First-principles data

crystal & space group & functional & remark & total magnetic moment [μB/formula unit] \\
\hline
PtNiFe2 & No. 123 & DFT-r2SCAN & - & 7.1 \\
TiCuLu2O6 & No. 26 & r²SCAN+U & - & 0.00 \\
Co5Ti2Hf3As5 & No. 160 & DFT-r2SCAN & - & 0.00 \\
ScMoC2 & Pmmn & DFT-r2SCAN & - & 0.00 \\
RuAg4O5 & No. 2 & DFT-r2SCAN & - & 3.0 \\
RuSrO3 & No. 74 & DFT-PBE & - & 1.88 \\
CsUAuTe3 & Cmcm & DFT-r2SCAN & other calculations of this phase find no net moment & 2.00 \\
SrMnF6 & R-3m & LDA+U & other calculations of this phase find no net moment & 3.00 \\
Re2Mo3C4 & No. 160 & DFT-r2SCAN & - & 0.00 \\
TiO2(B) & No. 12 & DFT-r2SCAN & - & 0.00 \\
GaCoMnMo & No. 216 & vdW-DF-cx & another spin order may be lower & 0.87 \\
Ti7N8 & R-3m & DFT-r2SCAN & - & 0.00 \\
Ru3USi2 & No. 191 & DFT-r2SCAN & - & 1.91 \\
AlFeMn & No. 129 & DFT-r2SCAN & - & 0.00 \\
InY3 & No. 221 & DFT-r2SCAN & - & 1.77 \\
Ca2NiCoN2 & P42/mnm & DFT-r2SCAN & - & 1.00 \\